DFT results

- Mg3Co2Y (P6/mmm): r2SCAN+SOC (remark: another spin order may be lower) net magnetic moment 3.13 μB per formula unit
- Os2PuSi2 (I4/mmm): rVV10+SOC net magnetic moment 4.46 μB per formula unit